Calculated properties

crystal  space group  method  result
GdAt2Cl  C2/m  r2SCAN+rVV10  unit cell volume (Z = 4) 688.0 Å³
HfRuRhIn  P-43m  DFT-PBEsol  unit cell volume (16 atoms) 259.4 Å³; volume per atom 16.21 Å³
Ag3SH2  Immm  DFT (r2SCAN)  unit cell volume (Z = 2) 171.0 Å³
Sr2NiGe  R3m  MACE-MPA-0 (machine-learned potential)  volume of the conventional unit cell (hexagonal axes, 12 atoms) 372.5 Å³
wurtzite MgO  P63mc  MACE-MPA-0 (machine-learned potential)  conventional cell volume 48.44 Å³; number of formula units Z 2
InGaPAs  P2221  DFT (LDA)  unit cell volume 187.4 Å³; number of formula units Z 2
α-Si3N4  -  MACE-MPA-0 (machine-learned potential)  cell volume 298.0 Å³; number of atoms in the cell 28; volume per atom 10.64 Å³
NbW  Cmmm  LAK  unit cell volume (Z = 2) 69.82 Å³; volume per atom 17.46 Å³
WPtS4  P-3m1  rev-vdW-DF2  unit cell volume 111.3 Å³; number of formula units Z 1
YFe  R-3m  DFT (r2SCAN)  unit cell volume (hexagonal axes, 12 atoms) 283.2 Å³; volume per atom 23.60 Å³
Mg3Zn2O5  I4/mmm  DFT-PBE  cell volume 196.6 Å³; number of atoms in the cell 20
YAuAgGa  Imm2  SOGGA  cell volume V (8 atoms) 150.0 Å³
In2Ga4SbP5  Cm  PET-OMAD-S (machine-learned potential)  volume of the unit cell (Z = 2) 550.6 Å³
Nb2Mo3  C2/m  PET-OMat-S (machine-learned potential)  cell volume (Z = 2) 166.9 Å³
LaSnO  P4/nmm  HSE12s  unit-cell volume 139.7 Å³; number of formula units Z 2; volume per atom 23.29 Å³
2H-TaSe2  P63/mmc  PBE+D3(BJ)  unit cell volume 129.0 Å³; number of atoms in the cell 6
ScGaO3  C2/m  HSEsol  cell volume 230.2 Å³; number of formula units Z 4
Mn4Ta2O9  P-3c1  r2SCAN+U  cell volume V (Z = 2) 352.2 Å³
Mn2FeAl3  P4/mmm  DFT (r2SCAN)  unit cell volume (Z = 1) 79.56 Å³; volume per atom 13.26 Å³
Zr2MoC  P-6m2  HISS  unit cell volume 132.5 Å³; number of atoms in the cell 8
RaIn2Te4  I422  r2SCAN+rVV10  unit cell volume 544.5 Å³; number of formula units Z 2
In2HfBr6  Fm-3m  r2SCAN+rVV10  unit cell volume 1126 Å³; number of formula units Z 4
Ca4In4Sb3As  R3m  PET-OMAD-S (machine-learned potential)  volume of the conventional unit cell (hexagonal axes) 1061 Å³; number of formula units Z 3
BiFeS2Cl  Pnma  DFT (r2SCAN)  volume of the unit cell 433.6 Å³; number of formula units Z 4
Co21Sn2B6  Fm-3m  DFT-PBEsol  volume of the unit cell 1133 Å³; number of formula units Z 4
LaYRhAl4Si2  Amm2  DFT (r2SCAN)  volume of the conventional unit cell 369.5 Å³; number of formula units Z 2
MgSnO2  P4mm  rev-vdW-DF2  conventional cell volume (Z = 3) 210.7 Å³
Pd6Tl2B  Fm-3m  DFT (r2SCAN)  cell volume V 563.8 Å³; number of formula units Z 4
HfN  P63/mmc  MS2  volume of the unit cell (4 atoms) 45.52 Å³
PdAu8In2  C2/m  DFT (r2SCAN)  unit-cell volume 396.0 Å³; number of formula units Z 2
In2GaS  Cmcm  DFT (r2SCAN)  unit cell volume 359.6 Å³; number of atoms in the cell 16
Nb4LiAlC2  P-6m2  DFT (r2SCAN)  cell volume 121.9 Å³; number of formula units Z 1